LaFe4Sb12 [Im-3] was studied in r2SCANh, where its unit cell volume equals 786.1 Å³ and its number of atoms in the cell equals 34. Within hybrid DFT (HSE06), Cu3Ga3Se4S2 [C222] is found to have a unit cell volume (Z = 2) of 504.0 Å³.